Crystal, Symmetry, Case, measured, Functional, Remark, Result
samsonite (Ag4MnSb2S6), -, -, -, DFT-r2SCAN, -, hole mass (at 3° from the normal to the ab plane) 1.3 m_e; hole mass (along b) 3.1 m_e; hole mass (at 3° from a) 4.8 m_e
Ti2CoAs, P21/m, -, -, DFT-r2SCAN, -, elastic constant (C11) 287 GPa; elastic constant (C12) 103 GPa; elastic constant (C13) 86.4 GPa; elastic constant (C22) 234 GPa; elastic constant (C23) 117 GPa; elastic constant (C33) 205 GPa
C5H8Cu2N4, Pna21, -, -, r2SCAN+rVV10 shifted to the HSE06 gap, -, refractive index at 589 nm (along a) 1.89; refractive index at 589 nm (along b) 1.81; refractive index at 589 nm (along c) 1.90
Al1 Au1 Te2, "Pccm, #49", -, -, r2SCAN+rVV10, -, nearest neighbours (Au–Te) 2.59 Å; nearest neighbours (Al–Te) 2.65 Å
Ge1 Rh1 Si2 Sr1, "I4mm, #107", -, -, AM05, -, energy of formation -0.67 eV per atom
Al1 N1 O1 Zn1, "Pca2_1, #29", at 300 K, -, DFT-r2SCAN, -, median free path (heat carriers) 310 nm; median speed (heat carriers) 3.9 km/s; median lifetime (heat carriers) 62 ps
Ba2 Cl7 Sc1, "P2_1, #4", -, -, r2SCAN+rVV10, -, hole mass (at 8° from a) 3.5 m_e; hole mass (along b) 13 m_e; hole mass (at 8° from the normal to the ab plane) 13 m_e
Co9 Fe1 Pd2, "P3m1, #156", on the lattice of FeCo9Ni2, -, DFT-HSE06, doubtful: the cell isn't fully relaxed, calculated band gap 0.00 eV
Cl1 H1 Ni1 O1, "R3m, #160", -, -, DFT-r2SCAN, -, energy of formation -1.08 eV per atom
Nb1 Pd1 Pt1 Rh1, "I-4m2, #119", "neutral Rh_Nb, 32-atom cell, from the pure elements", -, r2SCAN+SOC, -, defect formation energy 2.16 eV
Fe4 Rh1, "I4/m, #87", -, Fe0.8Rh0.2 (alloy): saturation moment per atom = 2.42 μB, DFT-r2SCAN, -, net moment 2.43 μB per atom
Cd1 Mg2 S4 Zn1, "I-42m, #121", V_Cd, -, r2SCAN with HSE06 band edges, -, zero phonon line (electron capture at charge -1) 1.55 eV; relaxation energy (electron capture at charge -1) 0.54 eV; mean phonon energy (electron capture at charge -1) 32 meV; lower bound on the Huang Rhys factor (electron capture at charge -1) 16.8; classical barrier to nonradiative capture (electron capture at charge -1) 0.47 eV; emission peak if radiative (electron capture at charge -1) 1.01 eV